We ran SevenNet-l3i5+D3(BJ) (machine-learned potential) on CaZrO<sub>3</sub> (#140) and found that its cell volume V is 267.4 Å³ and its number of atoms in the cell is 20.
When GeSiCSn (#156) is calculated with PET-MAD-S 1.6 (machine-learned potential), the cell volume V (4 atoms) is 73.79 Å³ and the volume per atom is 18.45 Å³.
When W<sub>2</sub>TiSi<sub>2</sub>C<sub>5</sub> (#156) is calculated with DFT-PBEsol, the cell volume V is 117.8 Å³ and the number of formula units Z is 1.
We ran SOGGA11 on Mg<sub>7</sub>Sn (#225) and found that its cell volume V (Z = 4) is 780.2 Å³ and its volume per atom is 24.38 Å³.